First-principles data

Formula	Symmetry	Case	Method	Remark	Average phonon thermal conductivity at 600 K from Boltzmann transport with an ML potential [W m⁻¹ K⁻¹]	Maximum directional lattice thermal conductivity κ$_{lat}$ at T = 600 K (BTE with MLIP force constants) [W m⁻¹ K⁻¹]	κ$_L$ along the lowest-κ direction at 600 K (MLIP, BTE) [W m⁻¹ K⁻¹]	max-to-min anisotropy ratio of the phonon thermal conductivity at 600 K from BTE calculations with a machine-learned force field	Mean lattice contribution to the thermal conductivity at 600 K with all elements monoisotopic (Boltzmann equation, machine-learnt potential) [W m⁻¹ K⁻¹]	κ$_{ph}$(600 K) along a from Boltzmann transport with a machine-learned force field [W m⁻¹ K⁻¹]
MgCr2O4	Fd-3m	temperature: 600	Boltzmann equation in PET-OMat, on a structure that the potential relaxed and DFT didn't	without scattering by spins	21.46	21.46	21.46	1.00	21.66	21.46